DFT results

formula	space group	functional	perceptual lightness L*	CIE 1976 a* coordinate	CIELAB b*	CIE 1976 a,b chroma
BaSr2Ga4	Immm	r2SCAN meta-GGA	71	5	0.00	5
ThWB4	Cmmm	r2SCAN meta-GGA	73	0.00	2	2
Ti8PdAu3	P4/mmm	r2SCAN meta-GGA	82	-3	2	3
IrPtGe2	Pmc21	r2SCAN meta-GGA	75	-1	0.00	1
silver(II,III) oxide	P21/c	r2SCAN meta-GGA	69	2	-8	8
Pt2TiAl	Pmmn	r2SCAN meta-GGA	76	3	1	3
La6AlSe5	C2/m	r2SCAN+rVV10	61	-7	12	14
Ca4IrZn3	Pmm2	r2SCAN meta-GGA	81	0.00	4	4
NiCu	P4/nmm	r2SCAN meta-GGA	85	1	5	5
TiNbAuZn	Pmmm	r2SCAN meta-GGA	76	3	2	4
Co2NiInC	P4/mmm	r2SCAN meta-GGA	72	0.00	10	10
Mg2Zr3Au3	P63/mcm	r2SCAN meta-GGA	83	0.00	10	10